Calculated properties

Ir2CoNi (C2/m) (+1.5% uniaxial strain along [100]) was studied in MACE-MPA-0 (machine-learned potential), where its lowest optical phonon frequency at Γ (imaginary shown as negative) equals 95.57 cm-1.

Within r²SCAN, Sc2SbSe (Pmmn) is found to have a Tc with μ* = 0.10 of 0.00 K and a Tc with μ* = 0.16 of 0.00 K.